DFT results

Compound, Space group, Case, Method, Result
NbIrZn, P-62m, -, DFT (r2SCAN), states at Fermi level with spin-orbit coupling 0.70 per eV per atom; cohesive energy with spin-orbit coupling 5.21 eV/atom
Bi3SbTe2Y6, "C2/m, no. 12", -, r2SCAN+rVV10, unscreened plasma energy of free electrons 3.79 eV; least unscreened plasma energy over polarisations 3.74 eV; lowest plasmon 1.01 eV; width of clear window above plasmon 0.00 eV; sunlight absorbed by an opaque piece 62 %; daylight through a 10 nm film 40 %
Au2Er5Sb, "I4/mcm, no. 140", -, DFT (r2SCAN), "electrons per atom (filled shells, Sb 5p) 3.8; band centre from the Fermi level (filled shells, Sb 5p) -3.10 eV"
CuPt4Zn, "P4/mmm, no. 123", -, DFT (r2SCAN), resistivity times mean free path along worst axis 13.8 ×10⁻¹⁶ Ω m²
ordered Mg0.5Hg0.5Te(01-18) surface, "R3m, no. 160", "MgHgTe2-terminated, with MgHgTe2 beneath, from the bulk band edges", r2SCAN+rVV10, surface ionization energy 5.50 eV
Cd2OSe, I-42d, N on O's site, r2SCAN with HSE06 band edges, transition level above valence band (0/-1) 0.77 eV; transition level below conduction band (0/-1) 0.07 eV
B6NbV2, "P6/mmm, no. 191", -, DFT (r2SCAN), quadrupole coupling size (V) 2.77 MHz; highest NQR line (V) 0.593 MHz; field gradient Vzz (B) -0.34 ×10²¹ V/m²; field gradient's asymmetry (B) 0.42; quadrupole coupling size (B) 0.331 MHz; highest NQR line (B) 0.170 MHz
GePbSn2, "P-6m2, no. 187", "biaxial ε∥ = -1.6%, (10-10) plane", SevenNet-0 (machine-learned potential), "energy relative to the unstrained cell 1.706 meV/atom; mean in-plane stress, positive in tension -0.493 GPa"